Simulation summary

When Eu3GeO5 (Cmc21) is calculated with r2SCAN meta-GGA, the nearest neighbours (Ge–O) is 1.73 Å and the nearest neighbours (Eu–O) is 2.44 Å.
We ran HSE06 hybrid DFT on a complex of substitutional silicon on the lanthanum site and substitutional zirconium on the lanthanum site (Si_La–Zr_La) in A-type La2O3 (remark: the host may rearrange around Si_La–Zr_La(-2)) and found that its binding energy (positive if they attract) (Si_La(-1) + Zr_La(-1) → Si_La–Zr_La(-2)) is 0.75 eV.
We ran HSE06 hybrid DFT on the (0001) rhombohedral Ca4MnF10 surface (R-3m, #166) (F termination above Ca, F, F, Ca, F and F, from the bulk band edges) and found that its surface electron affinity is 0.77 eV.
When monoclinic AuAsO2 (C2, #5) is calculated with r²SCAN+rVV10, the energy above hull is 155 meV/atom, the cohesive energy is 3.95 eV/atom, the density is 7.34 g/cm³ and the formation energy with spin-orbit coupling is -0.795 eV/atom.